Calculations on NiK₂P₂ in #63 with a learned potential, harmonic, on a structure that the potential relaxed and DFT didn't yield an upper edge divided by lower edge of the lowest-frequency gap in the phonon spectrum computed with a machine-learning force field (1 without a gap) of 1.29, a zero-point energy from a machine-learned potential of 33.7 meV atom⁻¹ and a vibrational entropy at 298 K by a learned potential of 169.5 J/(mol K).
With PET-OMAD, harmonic (on a structure that the potential relaxed and DFT didn't), we obtain for Cu₃SbS₃ in #160 (element: Cu) an upper edge divided by lower edge of the lowest-frequency gap in the phonon spectrum computed with a machine-learning force field (1 without a gap) of 1.43, a zero-point energy from a machine-learned potential of 35.4 meV atom⁻¹, a vibrational entropy at 298 K by a learned potential of 238.7 J/(mol K), a harmonic heat capacity at 298 K by a learned potential of 159.6 J/(mol K), an average vibrational frequency of Cu from a machine-learning potential of 132 cm⁻¹ and a one-dimensional root-mean-square displacement of copper at 298 K (MLIP) of 0.134 Å. In the lab, Cu3SbS3 (phase not stated) shows a standard entropy of 269.5 J/(mol K) (298 K, EMF).
Calculations on TiPO₃F₃ in #2 with a learned potential, harmonic, on a structure that the potential relaxed and DFT didn't yield an upper edge divided by lower edge of the lowest-frequency gap in the phonon spectrum computed with a machine-learning force field (1 without a gap) of 1.01, a zero-point energy from a machine-learned potential of 84.0 meV atom⁻¹ and a vibrational entropy at 298 K by a learned potential of 151.2 J/(mol K).
With PET-MAD, harmonic (on a structure that the potential relaxed and DFT didn't), we obtain for AgI in #62 an upper edge divided by lower edge of the lowest-frequency gap in the phonon spectrum computed with a machine-learning force field (1 without a gap) of 1, a zero-point energy from a machine-learned potential of 12.7 meV atom⁻¹, a vibrational entropy at 298 K by a learned potential of 115.6 J/(mol K) and a harmonic heat capacity at 298 K by a learned potential of 49.2 J/(mol K). In experiments on AgI (iodargyrite, P63mc), the standard entropy is 115.5 J/(mol K) (298 K). In experiments on AgI (phase not stated), the heat capacity is 13.01 cal/(mol K) (298 K).